Simulation summary

rigid-ion Morse (force field) predicts that GeSiO₄ (space group F4̄3m, No. 216) has a cell volume V of 452.7 Å³ and a number of formula units Z of 4.
r2SCAN+D3(BJ)-ATM predicts that AgAl₂S₄ (space group P4̄2m, No. 111) has a volume of the unit cell of 151.5 Å³ and a number of atoms in the cell of 7.
r2SCAN+rVV10 gives C9H10NO9Tb (space group P-1) a unit cell volume (Z = 2) of 590.4 Å³.
r2SCAN+D3(BJ)-ATM gives Cs6OTe2 (space group P-3m1) a unit cell volume (Z = 1) of 378.1 Å³ and a volume per atom of 42.02 Å³.
DFT (r2SCAN) predicts that Sr3Cd4Si2 (space group C2/m) has a unit cell volume of 496.1 Å³ and a number of formula units Z of 2.
DFT (r2SCAN) gives Au₅AgSb (space group P4/mmm, No. 123) a volume of the unit cell of 137.9 Å³ and a number of atoms in the cell of 7.
MACE-MPA-0 (machine-learned potential) gives SiNb₃C₂N₂ (space group P6̄m2, No. 187) a unit cell volume of 88.27 Å³ and a number of atoms in the cell of 8.
MACE-MPA-0 (machine-learned potential) predicts that smithsonite (ZnCO3) (space group R-3c) has a volume of the unit cell (hexagonal axes) of 296.2 Å³ and a number of atoms in the cell of 30.
DFT (PBE) predicts that LiMg₂Ag (space group Fm3̄m, No. 225) has a unit cell volume of 298.7 Å³ and a number of atoms in the cell of 16.
PET-OMat-S (machine-learned potential) predicts that CrMoO₆ (space group P4mm, No. 99) has a cell volume V (8 atoms) of 116.9 Å³.
LAK gives Cs₃VO₄ (space group Imm2, No. 44) a cell volume V of 386.6 Å³ and a number of formula units Z of 2.
SevenNet-l3i5 (machine-learned potential) predicts that LuTi₃C₃ (space group Cc, No. 9) has a unit-cell volume (28 atoms) of 354.2 Å³.
MS1 predicts that Mg6ZnGa2 (space group P-62m) has a unit cell volume of 178.1 Å³ and a number of atoms in the cell of 9.
DFT (PBE) gives InGaScAlO₆ (space group Cm, No. 8) a cell volume V (20 atoms) of 244.4 Å³ and a volume per atom of 12.22 Å³.
DFT (r2SCAN) predicts that Nb₂AuAl₃ (space group P4/mmm, No. 123) has a unit cell volume (Z = 1) of 98.76 Å³.
DFT (PBEsol) predicts that Sc₂AsSe (space group R3̄m, No. 166) has a unit cell volume (hexagonal axes, Z = 3) of 237.4 Å³ and a volume per atom of 19.78 Å³.
DFT (r2SCAN) predicts that LuIr4B4 (space group P42/n) has a volume of the unit cell (Z = 2) of 226.8 Å³.
DFT (PBEsol) predicts that In₄YB₃N₈ (space group P3m1, No. 156) has a unit cell volume (Z = 1) of 192.9 Å³ and a volume per atom of 12.05 Å³.
DFT (PBE) predicts that Ti₂MnPd₂₀C₆ (space group Fm3̄m, No. 225) has a conventional cell volume of 1531 Å³ and a number of atoms in the cell of 116.
MACE-MPA-0 (machine-learned potential) predicts that Nb₆CuAsP (space group P6̄, No. 174) has a unit-cell volume (9 atoms) of 146.2 Å³ and a volume per atom of 16.24 Å³.
r2SCAN+rVV10 predicts that ordered Ba₃As₁.₅P₀.₅ (space group P2₁/c, No. 14) has a unit-cell volume of 799.4 Å³ and a number of atoms in the cell of 20.
vdW-DF-cx predicts that chalcopyrite CuInSe₂ has a cell volume of 391.2 Å³ and a number of formula units Z of 4.
DFT (PBE) predicts that Ga2AlP2As (space group P3m1) has a volume of the unit cell (Z = 1) of 130.5 Å³.
optB86b-vdW predicts that Na₂MgSn (space group P6₃/mmc, No. 194) has a conventional cell volume of 219.8 Å³, a number of formula units Z of 2 and a volume per atom of 27.47 Å³.
DFT (PBEsol) gives Na₄BaAs₂ (space group R3̄m, No. 166) a conventional cell volume (hexagonal axes) of 556.7 Å³, a number of formula units Z of 3 and a volume per atom of 26.51 Å³.
r2SCAN+rVV10 predicts that PdIn₂₄As₇Se₂₄ (space group P1, No. 1) has a unit cell volume (56 atoms) of 1607 Å³.
r2SCAN+rVV10 gives RbAlSb₂ (space group P4̄2₁m, No. 113) a unit cell volume (8 atoms) of 312.9 Å³.
DFT (PBEsol) gives BaMgC2O6 (space group R-3m) a unit-cell volume (hexagonal axes) of 362.3 Å³ and a number of atoms in the cell of 30.
vdW-DF2 predicts that BiSb₃As₄Te₄ (space group Cm, No. 8) has a unit cell volume (24 atoms) of 869.2 Å³.
DFT (r2SCAN) predicts that Sr7PbRh8Te8O48 (space group P1) has a volume of the unit cell (72 atoms) of 1015 Å³.
DFT (r2SCAN) gives CrNi14Zn (space group P4/mmm) a unit-cell volume (Z = 1) of 172.6 Å³ and a volume per atom of 10.79 Å³.
DFT (r2SCAN) predicts that InGa₃PSb₃ (space group P3m1, No. 156) has a conventional cell volume of 225.4 Å³ and a number of formula units Z of 1.